Computed values

r2SCAN with HSE06 band edges gives a vacancy on the As sublattice in Zn$_2$Si$_2$As$_3$P in C2 (on the 4c site with fractional coordinates (0.25, 0.76, 0.26)) a no-phonon line energy for electron trapping by the defect in charge state 0 of 1.02 eV.
r2SCAN with HSE06 band edges gives Sr incorporated on the Cs sublattice in cesium tetrafluoroantimonate(III) (CsSbF$_4$) in Pbam (4h position, fractional coordinates 0.14, 0.76, 0.5) a no-phonon line energy for hole trapping by the defect in charge state 0 of 3.16 eV, a lattice reorganization energy λ (h⁺ capture, initial q = 0) of 2.69 eV, a mean phonon energy of the q → q + 1 hole-capture transition with q = 0 of 25 meV, a Huang–Rhys factor (lower bound) for hole capture in the 0 charge state of 106.6 and a classical activation barrier to radiationless hole capture at a centre of charge 0 of 0.02 eV.
r2SCAN+rVV10 with HSE06 band edges predicts that Ho incorporated on the Te sublattice in MoZnTeO$_6$ in P2$_1$2$_1$2 has a no-phonon line energy for electron trapping by the defect in charge state 0 of 2.77 eV, a Franck-Condon shift d$_{FC}$ for capture of an electron by a center of charge 0 of 1.13 eV, a ⟨ħω⟩ (e⁻ capture, initial q = 0) of 37 meV, a lower limit of the Huang-Rhys parameter for electron capture at q = 0 of 30.3, a classical electron capture barrier for charge state 0 of 0.59 eV and an E$_{em}$ (radiative e⁻ capture, initial charge 0) of 1.64 eV.
r2SCAN with HSE06 band edges gives Hf on Ba's site in BaHf2O5 in C2/m (site 4i at 0.15 0 0.5) (remark: further charges may be stable) a no-phonon line energy for hole trapping by the defect in charge state +1 of 4.27 eV, a lattice reorganization energy λ (h⁺ capture, initial q = +1) of 2.17 eV, a mean phonon energy of the q → q + 1 hole-capture transition with q = +1 of 35 meV, a classical activation barrier to radiationless hole capture at a centre of charge +1 of 0.50 eV, an emission maximum assuming radiative hole capture by a center of charge +1 of 2.09 eV and a PL band width W(300 K) for hole capture by the +1 state of 0.85 eV.
r2SCAN with HSE06 band edges gives a vacancy on the Y sublattice in tetragonal yttrium oxyfluoride a no-phonon line energy for electron trapping by the defect in charge state -2 of 4.34 eV, a Franck-Condon shift d$_{FC}$ for capture of an electron by a center of charge -2 of 1.41 eV, a ⟨ħω⟩ (e⁻ capture, initial q = -2) of 49 meV, a lower limit of the Huang-Rhys parameter for electron capture at q = -2 of 28.9, a classical electron capture barrier for charge state -2 of 1.53 eV and an E$_{em}$ (radiative e⁻ capture, initial charge -2) of 2.94 eV.
r2SCAN with HSE06 band edges gives the Al self-interstitial in wurtzite aluminum arsenide (remark: further charges may be stable) a no-phonon line energy for electron trapping by the defect in charge state +2 of 1.79 eV, a Franck-Condon shift d$_{FC}$ for capture of an electron by a center of charge +2 of 0.14 eV, a ⟨ħω⟩ (e⁻ capture, initial q = +2) of 33 meV, a lower limit of the Huang-Rhys parameter for electron capture at q = +2 of 4.3, a classical electron capture barrier for charge state +2 of 4.79 eV and an E$_{em}$ (radiative e⁻ capture, initial charge +2) of 1.65 eV.
r2SCAN+rVV10 with HSE06 band edges gives antisite S on the Sb sublattice in stibnite antimony trisulfide (on the 4c site with fractional coordinates (0.03, 0.25, 0.17)) (remark: further charges may be stable) a no-phonon line energy for electron trapping by the defect in charge state +1 of 1.18 eV, a Franck-Condon shift d$_{FC}$ for capture of an electron by a center of charge +1 of 1.23 eV, a ⟨ħω⟩ (e⁻ capture, initial q = +1) of 11 meV, a lower limit of the Huang-Rhys parameter for electron capture at q = +1 of 113.3 and a classical electron capture barrier for charge state +1 of 0.00 eV.
r2SCAN with HSE06 band edges predicts that interstitial Cu in triclinic WO3 in P-1 (remark: further charges may be stable) has a no-phonon line energy for hole trapping by the defect in charge state +1 of 2.07 eV, a lattice reorganization energy λ (h⁺ capture, initial q = +1) of 0.89 eV, a mean phonon energy of the q → q + 1 hole-capture transition with q = +1 of 44 meV, a Huang–Rhys factor (lower bound) for hole capture in the +1 charge state of 20.4, a classical activation barrier to radiationless hole capture at a centre of charge +1 of 0.39 eV and an emission maximum assuming radiative hole capture by a center of charge +1 of 1.18 eV.